Task: estimate the LDA result for Hf1 N2 Zr1 [R3̄m].
Answer: total magnetic moment per formula unit 0.00 μB

Q: What does HSE06 give for perovskite HgTiO₃ [R3̄c]?
A: The total spin moment is 0.00 μB per formula unit.

Q: What does PBE+U give for Gd1 Mn4 O12 Sr3 [Pm] (remark: another spin order may be lower)?
A: The net moment is 20.0 μB/formula unit.

Q: What does r2SCAN+rVV10 give for Ba1 H1 P1 [P2₁/m]?
A: The magnetic moment is 0.00 μB per formula unit.

Task: estimate the HSE06 result for Co2 Cu5 Ni3 Pt6 [C2] (remark: another spin order may be lower).
Answer: net magnetic moment 8.79 μB/formula unit

Q: What does PBEsol give for MnFePtNi9 [P4mm] (remark: another spin order may be lower)?
A: The total spin moment is 12.18 μB/formula unit.

Q: What does LDA+U give for Co2 Mg1 O3 [P3m1] (remark: not the ground state)?
A: The total spin moment is 6.0 μB per formula unit.

Q: What does r2SCAN+rVV10 give for Cl4 F2 Os1 Tl2 [C2/m]?
A: The total magnetic moment per formula unit is 0.00 μB.

Q: What does r2SCAN give for Lu1 Zn2 [Imma]?
A: The total spin moment per formula unit is 0.00 μB.

Q: What does r2SCAN+U+rVV10 give for Co3 Li2 O6 [Cc]?
A: The total spin moment is 0.00 μB/formula unit.

Task: estimate the r2SCAN result for Al2 O4 Sr1 [C2].
Answer: net moment 0.00 μB/formula unit

Q: What does r2SCAN give for Ge1 Li1 P4 Tl1 Zn1 [I4̄]?
A: The total magnetic moment per formula unit is 0.00 Bohr magnetons.

Q: What does PBE give for Ag1 Au1 Zn2 [Fm3̄m]?
A: The net moment per formula unit is 0.00 μB.

Task: estimate the r2SCAN+rVV10 result for TlRu3Te3 [P63/m].
Answer: M_tot 0.00 μB per formula unit

Task: estimate the r2SCAN result for Mn1 N1 Ti1 [P4/nmm].
Answer: magnetic moment per formula unit 0.00 μB

Q: What does SOGGA give for Co1 Pd3 Pt12 [P4/mmm] (remark: another spin order may be lower)?
A: The magnetic moment per formula unit is 3.96 μB.